Computed values

compound, symmetry, system, theory, remark, result
Sc6C2Sb3, I4/mmm, -, DFT (r2SCAN), "metallic, and in good metals electrons carry most of the heat", Pugh's ductility index (B/G) 1.65; speed of sound (longitudinal) 5.63 km s⁻¹; S-wave velocity V_S 3.26 km s⁻¹; mean sound velocity v_m 3.62 km s⁻¹; characteristic Debye temperature Θ 391 K; κ_min 0.89 W m⁻¹ K⁻¹
Ga2CoNa2O6, C2/m, -, r2SCAN+U, -, total magnetic moment per atom 0.00 Bohr magnetons per atom
Cu2Ac2O5, C2/m, -, DFT (r2SCAN), -, electron effective mass for density of states calculations 12 m₀; effective DOS N_c (T = 300 K) 1.1e+21 cm^-3; ΔE to next CB (same spin) 0.39 eV; effective mass of a hole (m*_h) 1.1 m₀; hole density-of-states effective mass 7.1 m₀; effective valence band density of states (300 K) 4.7e+20 cm^-3
K3AsS3, P213, temperature: 300 K, r2SCAN+rVV10, -, phonon frequency below which 50% of the heat is carried for a grain size of 100 nm 31 cm^-1; phonon frequency below which 90% of the heat is carried for a grain size of 100 nm 127 cm^-1